First-principles data

Ag1 Pd1 Th1 (I4/mmm, no. 139) by PBE → current spin polarization P (majority minus minority) 0.0 %
D023 HfAl3 by r2SCAN+rVV10 → current spin polarization P (majority minus minority) 0.0 %, rms Fermi velocity 7.32 10⁵ m/s, ħω_p (minimum over directions) 3.68 eV, ρλ figure of merit 17.8 10⁻¹⁶ Ω m², (ρλ)_min (best transport axis) 14.9 10⁻¹⁶ Ω m², resistivity–mean free path product along the least favorable axis 28.8 10⁻¹⁶ Ω m²
L12 Pt3Ge (Pm-3m) by PBEsol → current spin polarization P (majority minus minority) 0.0 %
Ca5Ge3 (I4/mcm) by r²SCAN → current spin polarization P (majority minus minority) 0.0 %, ħω_p (minimum over directions) 0.77 eV, maximum directional plasma frequency ωp,max 0.79 eV, ρλ figure of merit 185.9 10⁻¹⁶ Ω m², (ρλ)_min (best transport axis) 165.9 10⁻¹⁶ Ω m², resistivity–mean free path product along the least favorable axis 197.8 10⁻¹⁶ Ω m²
Ge3 Lu5 (P63/mcm, no. 193) by r²SCAN → current spin polarization P (majority minus minority) 0.0 %, ħω_p (minimum over directions) 1.93 eV, maximum directional plasma frequency ωp,max 2.17 eV, ρλ figure of merit 38.3 10⁻¹⁶ Ω m², (ρλ)_min (best transport axis) 30.1 10⁻¹⁶ Ω m², resistivity–mean free path product along the least favorable axis 44.3 10⁻¹⁶ Ω m²
C2 Th1 (P3121, no. 152) by r2SCAN+rVV10 → current spin polarization P (majority minus minority) 0.0 %, rms Fermi velocity 6.60 10⁵ m/s, ħω_p (minimum over directions) 2.35 eV, ρλ figure of merit 13.3 10⁻¹⁶ Ω m², (ρλ)_min (best transport axis) 9.6 10⁻¹⁶ Ω m², resistivity–mean free path product along the least favorable axis 55.6 10⁻¹⁶ Ω m²
Na1 Sc4 Se5 (R3m, no. 160) by r2SCAN+rVV10 → current spin polarization P (majority minus minority) 0.0 %
Ge1 Ru1 Sc1 (P-62m, no. 189) by r²SCAN → current spin polarization P (majority minus minority) 0.0 %, ħω_p (minimum over directions) 0.66 eV, maximum directional plasma frequency ωp,max 4.88 eV, ρλ figure of merit 27.3 10⁻¹⁶ Ω m², (ρλ)_min (best transport axis) 9.5 10⁻¹⁶ Ω m², resistivity–mean free path product along the least favorable axis 508.8 10⁻¹⁶ Ω m²
monoclinic TaTe2 (C2/m, no. 12) by r²SCAN → current spin polarization P (majority minus minority) 0.0 %, ħω_p (minimum over directions) 1.42 eV, maximum directional plasma frequency ωp,max 3.50 eV, ρλ figure of merit 38.6 10⁻¹⁶ Ω m², (ρλ)_min (best transport axis) 18.7 10⁻¹⁶ Ω m², resistivity–mean free path product along the least favorable axis 86.4 10⁻¹⁶ Ω m²
B2 Br3 C3 La6 (P2/m, no. 10) by r²SCAN → current spin polarization P (majority minus minority) 0.0 %, ħω_p (minimum over directions) 0.66 eV, maximum directional plasma frequency ωp,max 3.15 eV, ρλ figure of merit 43.2 10⁻¹⁶ Ω m², (ρλ)_min (best transport axis) 22.7 10⁻¹⁶ Ω m², resistivity–mean free path product along the least favorable axis 288.8 10⁻¹⁶ Ω m²
2H-TaS2 by r²SCAN → current spin polarization P (majority minus minority) 0.0 %, ħω_p (minimum over directions) 1.27 eV, maximum directional plasma frequency ωp,max 3.66 eV, ρλ figure of merit 16.3 10⁻¹⁶ Ω m², (ρλ)_min (best transport axis) 11.5 10⁻¹⁶ Ω m², resistivity–mean free path product along the least favorable axis 98.6 10⁻¹⁶ Ω m²
Lu1 Sn1 Zn1 (P63/mmc, no. 194) by r²SCAN → current spin polarization P (majority minus minority) 0.0 %, maximum directional plasma frequency ωp,max 2.88 eV, ρλ figure of merit 46.4 10⁻¹⁶ Ω m², (ρλ)_min (best transport axis) 38.5 10⁻¹⁶ Ω m², rms Fermi velocity 6.39 10⁵ m/s
As2 Ni4 Y1 (P42/mnm, no. 136) by r2SCAN+rVV10 → current spin polarization P (majority minus minority) 0.0 %, rms Fermi velocity 2.48 10⁵ m/s, ħω_p (minimum over directions) 2.37 eV, ρλ figure of merit 17.6 10⁻¹⁶ Ω m², (ρλ)_min (best transport axis) 12.0 10⁻¹⁶ Ω m², resistivity–mean free path product along the least favorable axis 22.9 10⁻¹⁶ Ω m²
Lu2SnC (P63/mmc) by r2SCAN+rVV10 → current spin polarization P (majority minus minority) 0.0 %, rms Fermi velocity 7.41 10⁵ m/s, ħω_p (minimum over directions) 1.29 eV, ρλ figure of merit 21.4 10⁻¹⁶ Ω m², (ρλ)_min (best transport axis) 14.9 10⁻¹⁶ Ω m², resistivity–mean free path product along the least favorable axis 175.9 10⁻¹⁶ Ω m²
Al2 Ir1 Pt4 Si1 (Pbam, no. 55) by r²SCAN → current spin polarization P (majority minus minority) 0.0 %, ħω_p (minimum over directions) 3.16 eV, maximum directional plasma frequency ωp,max 3.45 eV, ρλ figure of merit 21.7 10⁻¹⁶ Ω m², (ρλ)_min (best transport axis) 19.9 10⁻¹⁶ Ω m², resistivity–mean free path product along the least favorable axis 24.5 10⁻¹⁶ Ω m²
Co2 Ge4 Nb1 Y1 (Immm, no. 71) by r²SCAN → current spin polarization P (majority minus minority) 0.0 %, ħω_p (minimum over directions) 2.09 eV, maximum directional plasma frequency ωp,max 2.86 eV, ρλ figure of merit 24.5 10⁻¹⁶ Ω m², (ρλ)_min (best transport axis) 20.9 10⁻¹⁶ Ω m², resistivity–mean free path product along the least favorable axis 36.1 10⁻¹⁶ Ω m²
ScAuGe (P63mc) by r²SCAN → current spin polarization P (majority minus minority) 0.0 %, ħω_p (minimum over directions) 0.84 eV, maximum directional plasma frequency ωp,max 1.34 eV, ρλ figure of merit 151.0 10⁻¹⁶ Ω m², (ρλ)_min (best transport axis) 146.2 10⁻¹⁶ Ω m², resistivity–mean free path product along the least favorable axis 161.8 10⁻¹⁶ Ω m²
B2 Pa1 Ru1 (Pnma, no. 62) by r²SCAN → current spin polarization P (majority minus minority) -2 %, ħω_p (minimum over directions) 2.25 eV, maximum directional plasma frequency ωp,max 3.45 eV, ρλ figure of merit 16.2 10⁻¹⁶ Ω m², (ρλ)_min (best transport axis) 11.7 10⁻¹⁶ Ω m², resistivity–mean free path product along the least favorable axis 21.0 10⁻¹⁶ Ω m²
Ac3 B2 La3 N7 (Cm, no. 8) by r2SCAN+rVV10 → current spin polarization P (majority minus minority) 0.0 %, rms Fermi velocity 4.91 10⁵ m/s, ħω_p (minimum over directions) 1.16 eV, ρλ figure of merit 80.2 10⁻¹⁶ Ω m², (ρλ)_min (best transport axis) 44.1 10⁻¹⁶ Ω m², resistivity–mean free path product along the least favorable axis 174.2 10⁻¹⁶ Ω m²
Li2 O5 Sc3 (C2/m, no. 12) by r²SCAN → current spin polarization P (majority minus minority) 0.0 %
Ge1 Ni1 Ta4 (I422, no. 97) by r²SCAN → current spin polarization P (majority minus minority) 0.0 %, ħω_p (minimum over directions) 1.83 eV, maximum directional plasma frequency ωp,max 2.36 eV, ρλ figure of merit 31.2 10⁻¹⁶ Ω m², (ρλ)_min (best transport axis) 22.6 10⁻¹⁶ Ω m², resistivity–mean free path product along the least favorable axis 38.5 10⁻¹⁶ Ω m²
NaCu4As2 (R-3m) by r²SCAN → current spin polarization P (majority minus minority) 0.0 %, ħω_p (minimum over directions) 0.68 eV, maximum directional plasma frequency ωp,max 5.08 eV, ρλ figure of merit 19.3 10⁻¹⁶ Ω m², (ρλ)_min (best transport axis) 13.0 10⁻¹⁶ Ω m², resistivity–mean free path product along the least favorable axis 512.2 10⁻¹⁶ Ω m²
Ca2 Li1 N2 Ni1 (Pmmm, no. 47) by r2SCAN+rVV10 → current spin polarization P (majority minus minority) 0.0 %, rms Fermi velocity 5.57 10⁵ m/s, ħω_p (minimum over directions) 0.44 eV, ρλ figure of merit 24.6 10⁻¹⁶ Ω m², (ρλ)_min (best transport axis) 8.4 10⁻¹⁶ Ω m², largest intraband plasma frequency 5.69 eV
Nb2 O3 Ta1 (P42/mmc, no. 131) by r²SCAN → current spin polarization P (majority minus minority) 0.0 %, ħω_p (minimum over directions) 4.83 eV, maximum directional plasma frequency ωp,max 5.06 eV, ρλ figure of merit 12.4 10⁻¹⁶ Ω m², (ρλ)_min (best transport axis) 12.1 10⁻¹⁶ Ω m², resistivity–mean free path product along the least favorable axis 13.0 10⁻¹⁶ Ω m²